First-principles data

Calculations on Ca2Sc4P3O2 (I4/mmm, #139) with DFT (r2SCAN) yield a states at the Fermi level of 0.39 per eV per atom.
With DFT (r2SCAN), we obtain for Y2NiN2 (I4/mmm, #139) a states at the Fermi level of 0.13 per eV per atom.
With DFT (r2SCAN), we obtain for La2MgRh5B2 (P4/mbm, #127) a states at the Fermi level of 0.34 per eV per atom.
With DFT (r2SCAN), we obtain for Zr8Bi (I4/mmm) a states at the Fermi level of 1.12 per eV per atom.
With DFT (r2SCAN), we obtain for Ti3CAs (Cmcm, #63) a states at the Fermi level of 0.46 per eV per atom.
With DFT (r2SCAN), we obtain for Sc4Ag3Al (R-3m, #166) a states at the Fermi level of 0.71 per eV per atom.
With r2SCAN+rVV10, we obtain for GeIrTe4 (C2/m, #12) a states at the Fermi level of 0.45 per eV per atom.
Calculations on CaHf4Rh5 (P4/mmm, #123) with DFT (r2SCAN) yield a states at the Fermi level of 0.62 per eV per atom.
With DFT (r2SCAN), we obtain for Mg3V2Al18 (Fd-3m, #227) a states at the Fermi level of 0.40 per eV per atom.
With DFT (r2SCAN), we obtain for Ir2O5 (C2/c) a states at the Fermi level of 0.40 per eV per atom.
Calculations on CuMn3O8 (R-3m, #166) with r2SCAN+U yield a states at the Fermi level of 0.031 per eV per atom.
Calculations on Hf6C3O2N (C2/m, #12) with DFT (r2SCAN) yield a states at the Fermi level of 0.23 per eV per atom.